First-principles data

Fr₄K₂I₅Cl in P-3m1 by GGA-PBEsol => volume of the unit cell (12 atoms) 603.4 Å³
bixbyite In₂O₃ in Ia-3 by PBE0 => conventional cell volume (80 atoms) 1042 Å³, volume per atom 13.02 Å³